1. CeB3C3 (R3m, rhombohedral): DFT-LDA magnetic moment 0.00 μB/formula unit
2. Ga2IrNiTh (P4/nmm, tetragonal): r²SCAN net magnetic moment 0.00 μB/formula unit
3. Ta2BiTeSe3 (R3m, rhombohedral): r2SCAN+rVV10 total spin moment per formula unit 0.00 μB
4. rhombohedral CrLaO3: HSE (remark: not the ground state) net magnetic moment 3.0 μB/formula unit
5. NeV2S4 (C2/m): r²SCAN (remark: the magnetic order is undecided) magnetic moment 2.00 μB per formula unit
6. GaCaSiH (P3m1, trigonal): r2SCAN+rVV10 net moment 0.00 μB/formula unit
7. Mn8Nb3Si (P3m1, trigonal): GGA-PBE (remark: other calculations of this phase find no net moment) magnetic moment per formula unit 1.70 μB
8. CrNiO4 (Pnma, orthorhombic): r²SCAN (remark: another spin order may be lower) net magnetic moment 2.00 μB per formula unit
9. Na2O2 (P-62m, hexagonal): HSE net moment 0.00 μB per formula unit
10. CoYKCl6 (P312, trigonal): BEEF-vdW (remark: another spin order may be lower) magnetic moment per formula unit 3.00 μB
11. Ni9FeMn2 (P4/mmm, tetragonal): r2SCAN+rVV10 total magnetic moment 16.44 μB/formula unit
12. MnNi2SnN (P4/mmm): WC (remark: another spin order may be lower) magnetic moment 2.40 μB/formula unit